{"formula": "AgFeO(SeO₃)", "sg": "P1̄, No. 2", "xc": "r2SCAN+U+rVV10", "site magnetic moment (max.) [μ_B]": 3.83, "J_s [T]": 0.00, "energy gain of the FM state over the most stable alternative spin configuration [meV per magnetic atom]": -101}
{"formula": "Ca₂FeTaO₆", "sg": "R3, No. 146", "xc": "r2SCAN+U+rVV10", "site magnetic moment (max.) [μ_B]": 3.99, "J_s [T]": 0.00, "energy gain of the FM state over the most stable alternative spin configuration [meV per magnetic atom]": -18}
{"formula": "MnGeSiO₆", "sg": "Pmn2₁, No. 31", "xc": "r2SCAN+U", "site magnetic moment (max.) [μ_B]": 2.50, "J_s [T]": 0.00, "energy gain of the FM state over the most stable alternative spin configuration [meV per magnetic atom]": -18}
{"formula": "Na₉Fe₄Mo₅O₂₄(PO₄)", "sg": "R3m, No. 160", "xc": "r2SCAN+U", "site magnetic moment (max.) [μ_B]": 3.84, "J_s [T]": 0.00, "energy gain of the FM state over the most stable alternative spin configuration [meV per magnetic atom]": -211}
{"formula": "Fe₂Co₅Ni₅", "sg": "P4/mmm, No. 123", "xc": "DFT (r2SCAN)", "site magnetic moment (max.) [μ_B]": 3.08, "J_s [T]": 1.66, "abs(P(E_F)) [%]": 58, "energy gain of the FM state over the most stable alternative spin configuration [meV per magnetic atom]": 38}
{"formula": "CoAl₂F₉", "sg": "P3̄m1, No. 164", "xc": "hybrid DFT (HSE06)", "site magnetic moment (max.) [μ_B]": 3.24, "J_s [T]": 0.00, "energy gain of the FM state over the most stable alternative spin configuration [meV per magnetic atom]": -3}
{"formula": "Mg₂Cr₃VTe₈", "sg": "R3̄m, No. 166", "xc": "r2SCAN+rVV10", "site magnetic moment (max.) [μ_B]": 3.20, "J_s [T]": 0.33, "abs(P(E_F)) [%]": 97, "energy gain of the FM state over the most stable alternative spin configuration [meV per magnetic atom]": 19}
{"formula": "CrTeSe4", "sg": "P2/m", "xc": "r2SCAN+rVV10", "remark": "the magnetic order is undecided", "site magnetic moment (max.) [μ_B]": 2.73, "J_s [T]": 0.18, "abs(P(E_F)) [%]": 24, "energy gain of the FM state over the most stable alternative spin configuration [meV per magnetic atom]": 1}
{"formula": "Mn2GeO4", "sg": "Pnma", "xc": "r2SCAN+U", "site magnetic moment (max.) [μ_B]": 4.26, "J_s [T]": 0.00, "energy gain of the FM state over the most stable alternative spin configuration [meV per magnetic atom]": -21}
{"formula": "Ni₆IrCu", "sg": "Cmmm, No. 65", "xc": "DFT (r2SCAN)", "site magnetic moment (max.) [μ_B]": 0.87, "J_s [T]": 0.59, "abs(P(E_F)) [%]": 57, "energy gain of the FM state over the most stable alternative spin configuration [meV per magnetic atom]": 21}
{"formula": "Sc2Fe3Co", "sg": "P4332", "xc": "DFT (r2SCAN)", "site magnetic moment (max.) [μ_B]": 2.61, "J_s [T]": 0.90, "abs(P(E_F)) [%]": 25, "energy gain of the FM state over the most stable alternative spin configuration [meV per magnetic atom]": 207}
{"formula": "Sc₃Fe₃InGa₈", "sg": "Pm3̄m, No. 221", "xc": "DFT (r2SCAN)", "remark": "the magnetic order is undecided", "site magnetic moment (max.) [μ_B]": 2.35, "J_s [T]": 0.00, "abs(P(E_F)) [%]": 0.00, "energy gain of the FM state over the most stable alternative spin configuration [meV per magnetic atom]": -177}
{"formula": "ReCd₁₁As₂₄", "sg": "C222, No. 21", "xc": "DFT (r2SCAN)", "site magnetic moment (max.) [μ_B]": 1.69, "J_s [T]": 0.00, "energy gain of the FM state over the most stable alternative spin configuration [meV per magnetic atom]": -14}
{"formula": "Ba4PtIr2O12", "sg": "C2/m", "xc": "DFT (r2SCAN)", "remark": "the magnetic order is undecided", "site magnetic moment (max.) [μ_B]": 0.96, "J_s [T]": 0.00}
{"formula": "Ba₇SrMn₄O₁₂", "sg": "Pm, No. 6", "xc": "r2SCAN+U", "site magnetic moment (max.) [μ_B]": 3.85, "J_s [T]": 0.00, "energy gain of the FM state over the most stable alternative spin configuration [meV per magnetic atom]": -36.4}
{"formula": "Ir₂SiO₆", "sg": "P2₁, No. 4", "xc": "DFT (r2SCAN)", "site magnetic moment (max.) [μ_B]": 0.31, "J_s [T]": 0.00, "abs(P(E_F)) [%]": 0.00, "energy gain of the FM state over the most stable alternative spin configuration [meV per magnetic atom]": -7}
{"formula": "Co₅Ge₃", "sg": "C2/c, No. 15", "xc": "DFT (r2SCAN)", "site magnetic moment (max.) [μ_B]": 1.48, "J_s [T]": 0.00, "abs(P(E_F)) [%]": 0.00, "energy gain of the FM state over the most stable alternative spin configuration [meV per magnetic atom]": -21}
{"formula": "Fe3CoAl4", "sg": "I4/mmm", "xc": "DFT (r2SCAN)", "remark": "the magnetic order is undecided", "site magnetic moment (max.) [μ_B]": 2.22, "J_s [T]": 0.39, "abs(P(E_F)) [%]": 70}
{"formula": "NaCo2PtGeO8", "sg": "C2/m", "xc": "DFT (r2SCAN)", "remark": "the magnetic order is undecided", "site magnetic moment (max.) [μ_B]": 0.35, "J_s [T]": 0.07, "abs(P(E_F)) [%]": 100, "energy gain of the FM state over the most stable alternative spin configuration [meV per magnetic atom]": 0.0}
{"formula": "UMn", "sg": "Fd3̄m, No. 227", "xc": "DFT (r2SCAN)", "site magnetic moment (max.) [μ_B]": 3.15, "J_s [T]": 0.34, "abs(P(E_F)) [%]": 82}
{"formula": "CuTiO₂(TeO₃)", "sg": "P2₁/c, No. 14", "xc": "r2SCAN+rVV10", "site magnetic moment (max.) [μ_B]": 0.68, "J_s [T]": 0.00, "energy gain of the FM state over the most stable alternative spin configuration [meV per magnetic atom]": -3}
{"formula": "TiIr₂O₇", "sg": "P2, No. 3", "xc": "r2SCAN+rVV10", "site magnetic moment (max.) [μ_B]": 0.60, "J_s [T]": 0.00, "abs(P(E_F)) [%]": 0.00, "energy gain of the FM state over the most stable alternative spin configuration [meV per magnetic atom]": -17}
{"formula": "TiRuO4", "sg": "I41md", "xc": "DFT (r2SCAN)", "site magnetic moment (max.) [μ_B]": 0.96, "J_s [T]": 0.00, "abs(P(E_F)) [%]": 0.00, "energy gain of the FM state over the most stable alternative spin configuration [meV per magnetic atom]": -127.5}
{"formula": "Ni4Nb2O9", "sg": "P-3c1", "xc": "r2SCAN+U", "site magnetic moment (max.) [μ_B]": 1.69, "J_s [T]": 0.00, "energy gain of the FM state over the most stable alternative spin configuration [meV per magnetic atom]": -9}